{"formula": "cubic InIrZrMg", "sg": "F-43m", "xc": "CAM-B3LYP", "lowest optical phonon frequency at Γ (imaginary shown as negative) [1/cm]": 135.2}
{"formula": "MnCoGa", "sg": "P-3m1", "case": "double counting: fixed, bands: pbesol, kelvin: 600", "xc": "PBEsol+DMFT at 600 K with a fixed double counting", "share of the density of states projected onto magnetic ions at the poorer gap edge in dynamical mean-field theory (0 if there is no gap or a wide band sets it) [%]": 0.00}
{"formula": "monoclinic PbGe2Si5", "sg": "Cm", "xc": "PET-MAD-S 1.6 (machine-learned potential)", "lowest optical phonon frequency at Γ (imaginary shown as negative) [1/cm]": 56.16}
{"formula": "monoclinic RuCsS2", "sg": "C2/m", "xc": "r2SCAN+rVV10", "E_f [eV atom⁻¹]": -0.83}